First-principles data

At the r2SCAN level, K3YF6 (space group P2_1/c, monoclinic) shows a ΔE_hull of 22 meV per atom, an atomisation energy per atom of 4.77 eV/atom and a crystal density of 2.88 g cm⁻³. At the r²SCAN+U level, Li2MnCr2Ti2(PO4)6 (space group P-1, triclinic) shows a ΔE_hull of 5 meV per atom and a crystal density of 3.16 g cm⁻³. According to r²SCAN+U, K3Ba2NpO6 (space group C2/m, monoclinic) has a ΔE_hull of 0.0 meV per atom and a crystal density of 5.22 g cm⁻³. At the r²SCAN+rVV10 level, Fr4TlBr5 (space group I4, tetragonal) shows a ΔE_hull of 60 meV per atom, a crystal density of 5.29 g cm⁻³ and an E_form (SOC) of -1.708 eV/atom. According to r2SCAN, CaYAgSe2S (space group Cmcm, orthorhombic) has a ΔE_hull of 73 meV per atom, an atomisation energy per atom of 4.56 eV/atom and a crystal density of 5.04 g cm⁻³. According to r²SCAN+rVV10, Cs2RbInAs2 (space group Ibam, orthorhombic) has a ΔE_hull of 0.0 meV per atom, an atomisation energy per atom of 2.49 eV/atom and a crystal density of 4.54 g cm⁻³. Measurements on SbBr3 (phase not stated) find a cohesive energy of 2.25 eV per atom (heats of formation), a density of 4.3 g/cm³ (298 K) and a formation enthalpy of -260 kJ/mol, or -0.6737 eV/atom (298 K). According to r²SCAN+rVV10, SbBr3 (space group Pnma, orthorhombic) has a ΔE_hull of 6 meV per atom, an atomisation energy per atom of 2.47 eV/atom, a crystal density of 4.52 g cm⁻³ and an E_form (SOC) of -0.656 eV/atom. At the r²SCAN+rVV10 level, Ca2LaUS6 (space group R3, rhombohedral) shows a ΔE_hull of 104 meV per atom, an atomisation energy per atom of 5.41 eV/atom, a crystal density of 4.07 g cm⁻³ and an E_form (SOC) of -2.109 eV/atom. According to r²SCAN+rVV10, EuZnCl4 (space group I41/a) has a ΔE_hull of 9 meV per atom, an atomisation energy per atom of 3.69 eV/atom and a crystal density of 4.07 g cm⁻³. At the r²SCAN+rVV10 level, RuMo2Te4 (space group P-1, triclinic) shows a ΔE_hull of 0.0 meV per atom, an atomisation energy per atom of 4.46 eV/atom, a crystal density of 7.57 g cm⁻³ and an E_form (SOC) of -0.349 eV/atom. According to r²SCAN+rVV10, W2MoTe4Se2 (space group P3m1, trigonal) has a ΔE_hull of 52 meV per atom, an atomisation energy per atom of 4.54 eV/atom, a crystal density of 8.48 g cm⁻³ and an E_form (SOC) of -0.272 eV/atom. At the r²SCAN+rVV10 level, AuGaSe2 (space group C2) shows a ΔE_hull of 136 meV per atom, an atomisation energy per atom of 3.38 eV/atom, a crystal density of 6.97 g cm⁻³ and an E_form (SOC) of -0.307 eV/atom. At the r²SCAN+rVV10 level, BaMgMnTe3 (space group Cmcm, orthorhombic) shows a ΔE_hull of 23 meV per atom, an atomisation energy per atom of 3.73 eV/atom, a crystal density of 5.37 g cm⁻³ and an E_form (SOC) of -1.215 eV/atom. According to r²SCAN+rVV10, Sr7SnP6 (space group Ibam, orthorhombic) has a ΔE_hull of 89 meV per atom, an atomisation energy per atom of 3.87 eV/atom, a crystal density of 3.48 g cm⁻³ and an E_form (SOC) of -1.126 eV/atom. At the r²SCAN+U level, AgCu(SeO4)2 (space group P-1, triclinic) shows a ΔE_hull of 2 meV per atom and a crystal density of 4.74 g cm⁻³. At the r²SCAN+rVV10 level, SrCu2Te2 (space group P-3m1, trigonal) shows a ΔE_hull of 98 meV per atom, an atomisation energy per atom of 3.80 eV/atom, a crystal density of 6.23 g cm⁻³ and an E_form (SOC) of -0.748 eV/atom. According to r²SCAN+rVV10, C16H12N6Pd (space group P2_1/c, monoclinic) has a ΔE_hull of 231 meV per atom, an atomisation energy per atom of 5.22 eV/atom and a crystal density of 1.90 g cm⁻³. According to r²SCAN+U, Mn3Fe2O8 (space group C2/m, monoclinic) has a ΔE_hull of 73 meV per atom and a crystal density of 4.95 g cm⁻³. According to r²SCAN+U+rVV10, TlSnVCl6 (space group P312, trigonal) has a ΔE_hull of 85 meV per atom, a crystal density of 3.67 g cm⁻³ and an E_form (SOC) of -1.240 eV/atom. According to r²SCAN+U, TlPuCl5 (space group C2/c, monoclinic) has a ΔE_hull of 54 meV per atom and a crystal density of 4.38 g cm⁻³. As measured, GeO2 (phase not stated) has a density of 4.228 g/cm³ (given as specific gravity). As measured, GeO2 (rutile, P42/mnm) has a cohesive energy of 340.9 kcal/mol. At the r2SCAN level, GeO2 (space group R32, rhombohedral) shows a ΔE_hull of 118 meV per atom, an atomisation energy per atom of 4.89 eV/atom and a crystal density of 3.07 g cm⁻³. According to r²SCAN+U, Na3Mn3GeO8 (space group C2/m, monoclinic) has a ΔE_hull of 10 meV per atom and a crystal density of 4.27 g cm⁻³. According to r2SCAN, Sr4PdIr2O9 (space group P1) has a ΔE_hull of 9 meV per atom, an atomisation energy per atom of 5.20 eV/atom, a crystal density of 7.37 g cm⁻³ and an E_form (SOC) of -2.023 eV/atom. According to r²SCAN+rVV10, KCu2ICl2 (space group P2_1/m, monoclinic) has a ΔE_hull of 4 meV per atom, an atomisation energy per atom of 3.25 eV/atom, a crystal density of 4.12 g cm⁻³ and an E_form (SOC) of -1.034 eV/atom.